Q: What does DFT (r2SCAN) give for ordered NbMo0.5W0.5 (#40)?
A: The unit cell volume is 273.7 Å³, the number of atoms in the cell is 16 and the volume per atom is 17.11 Å³.

Q: What does vdW-DF-C09 give for Mo3N2 (#160)?
A: The cell volume (hexagonal axes) is 166.8 Å³ and the number of atoms in the cell is 15.

Q: What does AM05 give for In4AlP3As2 (#119)?
A: The conventional cell volume is 519.2 Å³ and the number of formula units Z is 2.

Task: estimate the MACE-MPA-0 (machine-learned potential) result for Ta3Ir2NiZnAl2 (#38).
Answer: cell volume 273.6 Å³ and number of formula units Z 2